When half-Heusler HfPtSn is calculated with LDA, the volume of the conventional unit cell is 246.3 Å³ and the number of atoms in the cell is 12.

When AgIn₃Sb₂Te₂ (P-4m2, no. 115) is calculated with r²SCAN, the unit-cell volume is 277.5 Å³, the number of atoms in the cell is 8 and the volume per atom is 34.69 Å³.

We ran MACE-MPA-0 (machine-learned potential) on In4As2NP (Cm) and found that its cell volume V is 395.0 Å³ and its number of formula units Z is 2.

When YNbPd₂Se₅ (P3, no. 143) is calculated with r²SCAN+rVV10, the unit-cell volume (Z = 8) is 1624 Å³.

We ran r²SCAN+rVV10 on HfNi3 (R-3m) and found that its unit cell volume (hexagonal axes, 36 atoms) is 448.0 Å³ and its volume per atom is 12.44 Å³.

We ran PBEsol on MgS₂ (R-3m, no. 166) (remark: doubtful: it relaxed to a cell whose proportions differ from the given one's by over 8%) and found that its unit cell volume (hexagonal axes) is 182.6 Å³ and its number of formula units Z is 3.

When strontium pyroniobate (Sr₂Nb₂O₇) (Ima2, no. 46) is calculated with r²SCAN, the volume of the conventional unit cell (44 atoms) is 611.2 Å³.

When SrLa₂NbO₆ (R-3, no. 148) is calculated with r²SCAN, the unit cell volume (hexagonal axes) is 461.1 Å³, the number of atoms in the cell is 30 and the volume per atom is 15.37 Å³.

When YPdIn (P-62m) is calculated with PBEsol, the volume of the conventional unit cell is 190.2 Å³ and the number of atoms in the cell is 9.

When hexagonal dichromium nitride is calculated with PET-OMat-S (machine-learned potential), the unit cell volume (9 atoms) is 86.50 Å³ and the volume per atom is 9.611 Å³.

When Al8P3As5 (Amm2) is calculated with r²SCAN, the volume of the unit cell is 701.8 Å³, the number of formula units Z is 2 and the volume per atom is 21.93 Å³.

We ran PBE+U on Mg₃Ni₂O₆ (R-3c, no. 167) and found that its unit-cell volume (hexagonal axes, 66 atoms) is 660.0 Å³ and its volume per atom is 10.00 Å³.

When TaRuO₄ (Cmmm, no. 65) is calculated with PET-OMat-S (machine-learned potential), the volume of the unit cell (Z = 2) is 138.0 Å³.

We ran r²SCAN on RuPt₂ (Immm, no. 71) and found that its unit cell volume is 88.62 Å³, its number of atoms in the cell is 6 and its volume per atom is 14.77 Å³.

When Mg3MnTe4 (P-4m2) is calculated with PBE, the unit cell volume is 268.4 Å³ and the number of atoms in the cell is 8.

When germanium diarsenide (GeAs₂) (C2/m, no. 12) is calculated with HSE06, the conventional cell volume is 115.8 Å³ and the number of formula units Z is 2.